Computed values

formula & symmetry & method & result \\
\hline
ScZr₂In & Cmcm, no. 63 & r²SCAN & Fermi-level DOS projected onto Sc 3d orbitals (per eV per Sc atom) 0.71; Fermi-level DOS projected onto Zr 4d orbitals (per eV per Zr atom) 0.96; Fermi-level DOS projected onto In 5s orbitals (per eV per In atom) 0.009; Fermi-level DOS projected onto In 5p orbitals (per eV per In atom) 0.19 \\
Hf2NbSi2 & P4/mbm & r²SCAN & Fermi-level DOS projected onto Hf 5d orbitals (per eV per Hf atom) 0.38; Fermi-level DOS projected onto Nb 4d orbitals (per eV per Nb atom) 0.63; Fermi-level DOS projected onto Si 3p orbitals (per eV per Si atom) 0.064 \\